DFT results

1. orthorhombic CrFeP (Pnma, orthorhombic): r2SCAN mean linear thermal expansion at 300 K 9.0 ppm/K, mean linear thermal expansion from 300 to 1000 K 10.2 ppm/K, fully quasi harmonic thermal expansion at 300 K 9.4 ppm/K, mean Gruneisen parameter at 300 K 1.58, thermal pressure at 300 K 4.8 MPa/K, zero point swelling 0.67 % of volume
2. cubic Al<sub>16</sub>Ru<sub>7</sub>Sc<sub>6</sub> (Fm-3m, cubic): r2SCAN mean linear thermal expansion at 300 K 9.0 ppm/K, mean linear thermal expansion from 300 to 1000 K 9.8 ppm/K, fully quasi harmonic thermal expansion at 300 K 9.4 ppm/K, mean Gruneisen parameter at 300 K 1.60, thermal pressure at 300 K 3.7 MPa/K, zero point swelling 0.50 % of volume